r2SCAN gives Bi2SeS2 (R-3m) (temperature: 900, carriers: holes, doping: 19) a ratio of the maximum p-type power factor along the best axis to the worst-axis power factor at the same carrier concentration (AMSET, 900 K) of 1.1, a ZT_max (p-type, T = 900 K, κph assumed) of 0.92, a hole deformation potential of 3.6 eV and an ε∞ (AMSET input) of 12.9.